Calculated properties

Task: estimate the r²SCAN+D3(BJ) result for hexagonal HgO (+1.5% biaxial strain parallel to (112̄0)).
Answer: lowest zone-centre optic mode frequency (negative when imaginary) 37.56 cm⁻¹

Task: estimate the PBEsol result for tetragonal FrInO₂ (space group I4̄2d) (ε = +2% along [100], all other strain components zero).
Answer: lowest zone-centre optic mode frequency (negative when imaginary) 52.63 cm⁻¹, mean electronic dielectric constant ε∞ 4.215 and polarization-averaged long-wavelength refractive index 2.053

Task: estimate the r2SCAN result for cubic Cs₂NaCaF₆ (space group Fm3̄m) (at 6 GPa).
Answer: lowest zone-centre optic mode frequency (negative when imaginary) 74.65 cm⁻¹

Task: estimate the LDA result for MgHf2In (space group Fm-3m).
Answer: lowest zone-centre optic mode frequency (negative when imaginary) 102.3 cm⁻¹

Q: What does r2SCAN give for trigonal Co₂Al₂Si (space group P3̄m1) (uniaxial [0001] strain of +2%)?
A: The lowest zone-centre optic mode frequency (negative when imaginary) is 225.8 cm⁻¹.

Task: estimate the PET-OMAD-S (machine-learned potential) result for Zr6C3N2 (space group C2/m).
Answer: lowest zone-centre optic mode frequency (negative when imaginary) 173.8 cm⁻¹

Q: What does r2SCAN give for AuFeO2 (space group R-3m)?
A: The lowest zone-centre optic mode frequency (negative when imaginary) is 105.8 cm⁻¹.

Q: What does PBEsol give for Ga2PAs (space group P3m1) (+1.12% shear strain between [11-20] and [1-100])?
A: The lowest zone-centre optic mode frequency (negative when imaginary) is 40.27 cm⁻¹.

Task: estimate the PBEsol result for orthorhombic Nb₂IrCo₅ (space group Amm2).
Answer: lowest zone-centre optic mode frequency (negative when imaginary) 121.9 cm⁻¹, total EPC strength λ 0.221 and electron mean free path at 300 K 8.453 nm

Q: What does MACE-MPA-0 (machine-learned potential) give for LaPd6As (space group P4/mmm)?
A: The lowest zone-centre optic mode frequency (negative when imaginary) is -78.57 cm⁻¹.

Task: estimate the r2SCAN result for hexagonal Mn₃Co (space group P6₃/mmc) (remark: doubtful: a missing or small moment may come from starting with too little spin, or none).
Answer: lowest zone-centre optic mode frequency (negative when imaginary) 18.30 cm⁻¹

Task: estimate the PBEsol result for tetragonal Li₂SrTiO₄ (space group I4̄2m).
Answer: lowest zone-centre optic mode frequency (negative when imaginary) 179.9 cm⁻¹, mean electronic dielectric constant ε∞ 3.721, polarization-averaged long-wavelength refractive index 1.929 and birefringence n∥ − n⊥ relative to the optic axis 0.028

Task: estimate the r2SCAN result for tetragonal In₂PtAg (space group P4/mmm).
Answer: lowest zone-centre optic mode frequency (negative when imaginary) 58.47 cm⁻¹

Task: estimate the PBEsol result for YTaGe (space group P4/nmm).
Answer: lowest zone-centre optic mode frequency (negative when imaginary) 112.5 cm⁻¹, basal-plane resistivity due to electron-phonon scattering at 300 K 52.17 μΩ cm, phonon contribution to the c-axis resistivity at 300 K 83.62 μΩ cm, total EPC strength λ 0.561 and electron mean free path at 300 K 3.064 nm

Task: estimate the PET-OMat-S (machine-learned potential) result for rhombohedral SrSnSe₂ (space group R3̄m).
Answer: lowest zone-centre optic mode frequency (negative when imaginary) 46.14 cm⁻¹

Task: estimate the r2SCAN result for hexagonal ZrAuZn₄ (space group P6/mmm).
Answer: lowest zone-centre optic mode frequency (negative when imaginary) 69.30 cm⁻¹

Task: estimate the PBEsol result for orthorhombic TiCuAl₄ (space group Amm2).
Answer: lowest zone-centre optic mode frequency (negative when imaginary) 125.1 cm⁻¹

Task: estimate the LDA result for orthorhombic WMoRuPt (space group Pmmm).
Answer: lowest zone-centre optic mode frequency (negative when imaginary) 115.7 cm⁻¹

Q: What does r2SCAN give for CuRhO2 (space group P63/mmc)?
A: The lowest zone-centre optic mode frequency (negative when imaginary) is 42.33 cm⁻¹, the direction-averaged lattice contribution to the thermal conductivity at 300 K is 67.69 W m-1 K-1, the κ_lat ⊥ c at 300 K is 69.05 W m-1 K-1, the c-axis lattice thermal conductivity at 300 K is 64.96 W m-1 K-1 and the Tr(κL)/3 at 300 K with zero isotopic mass variance is 69.22 W m-1 K-1.

Q: What does HSE06 give for orthorhombic Au₂AgZn (space group Cmmm)?
A: The lowest zone-centre optic mode frequency (negative when imaginary) is 26.32 cm⁻¹.

Q: What does CHGNet 0.3.0 (machine-learned potential) give for L12 TiPd₃ (uniaxial [111] strain of -3%)?
A: The lowest zone-centre optic mode frequency (negative when imaginary) is 73.98 cm⁻¹.

Q: What does SevenNet-0 (machine-learned potential) give for hexagonal Zr₄InN₂S (space group P6̄m2)?
A: The lowest zone-centre optic mode frequency (negative when imaginary) is 55.92 cm⁻¹.

Q: What does r2SCAN give for tetragonal MgGa₂SiN₄ (space group I4̄2m) (at 6 GPa)?
A: The lowest zone-centre optic mode frequency (negative when imaginary) is 216.4 cm⁻¹, the mean electronic dielectric constant ε∞ is 4.711, the polarization-averaged long-wavelength refractive index is 2.170 and the birefringence n∥ − n⊥ relative to the optic axis is 0.017.

Q: What does PET-MAD-S 1.6 (machine-learned potential) give for tetragonal CaRh₂ZnSi (space group I4mm) (at 5 GPa)?
A: The lowest zone-centre optic mode frequency (negative when imaginary) is 137.0 cm⁻¹.

Q: What does PBEsol give for Zn2Mg3Te5 (space group I-4m2)?
A: The lowest zone-centre optic mode frequency (negative when imaginary) is 31.63 cm⁻¹.

Task: estimate the PBEsol result for monoclinic Na₂Ga₂Se₃Te (space group C2) (at the lattice parameters of Ag₂Ga₂Se₃Te) (remark: doubtful: this method may have relaxed the cell to another structure than the given one).
Answer: lowest zone-centre optic mode frequency (negative when imaginary) 23.23 cm⁻¹

Q: What does PBEsol give for orthorhombic K₂PtS₂ (space group Cmc2₁)?
A: The lowest zone-centre optic mode frequency (negative when imaginary) is 21.31 cm⁻¹, the mean electronic dielectric constant ε∞ is 5.413 and the polarization-averaged long-wavelength refractive index is 2.326.

Q: What does HSE06 give for tetragonal Zr₂Si (space group I4/mcm) (at the lattice parameters of Zr₂Ge)?
A: The lowest zone-centre optic mode frequency (negative when imaginary) is 141.0 cm⁻¹.

Q: What does MACE-MPA-0 (machine-learned potential) give for CsNaTlBi (space group R3m)?
A: The lowest zone-centre optic mode frequency (negative when imaginary) is 32.30 cm⁻¹.

Q: What does HSE06 give for ilmenite-type NaNbO₃ (space group R3̄)?
A: The lowest zone-centre optic mode frequency (negative when imaginary) is 162.8 cm⁻¹.

Q: What does r2SCAN give for monoclinic La₃Y₂LuSb₃P₃ (space group Cm)?
A: The lowest zone-centre optic mode frequency (negative when imaginary) is 76.77 cm⁻¹.

Task: estimate the GFN1-xTB (tight binding) result for rhombohedral Bi2Te3 (space group R-3m) (-1.5% uniaxial strain along [11-20]).
Answer: lowest zone-centre optic mode frequency (negative when imaginary) 45.26 cm⁻¹